DFT results

AlScAg₂Te₄ (I4̄) | r²SCAN and r²SCAN+rVV10 (remark: signs depend on the cell's orientation) | r41 Pockels coefficient -6.91 pm/V | r63 Pockels coefficient -6.81 pm/V | r13 Pockels coefficient 0.85 pm/V | r51 Pockels coefficient 0.78 pm/V
Cd₂MgO₃ (Cc) | r²SCAN (remark: signs depend on the cell's orientation) | r33 Pockels coefficient 5.23 pm/V | r62 Pockels coefficient 3.22 pm/V | r21 Pockels coefficient 3.13 pm/V | r11 Pockels coefficient -3.11 pm/V | r51 Pockels coefficient -1.99 pm/V | r13 Pockels coefficient -1.94 pm/V
AuBrF₆ (P2₁) | r²SCAN and r²SCAN+rVV10 (remark: signs depend on the cell's orientation) | r12 Pockels coefficient 2.42 pm/V | r32 Pockels coefficient 1.35 pm/V | r43 Pockels coefficient 0.87 pm/V | r63 Pockels coefficient -0.69 pm/V | r61 Pockels coefficient -0.61 pm/V | r22 Pockels coefficient -0.48 pm/V
Ga₂BiOF₇ (Imm2) | r²SCAN (remark: signs depend on the cell's orientation) | r33 Pockels coefficient 4.78 pm/V | r42 Pockels coefficient 2.23 pm/V | r13 Pockels coefficient 2.01 pm/V | r23 Pockels coefficient 1.82 pm/V | r51 Pockels coefficient 0.66 pm/V